Computed values

Li₂ZnW₂O₈ (No. 2) was studied in r2SCAN+U, where its total magnetic moment equals 0.00 μB/formula unit.

Within GGA-PBEsol, IrGe (No. 62) is found to have a total magnetic moment of 0.00 μB per formula unit.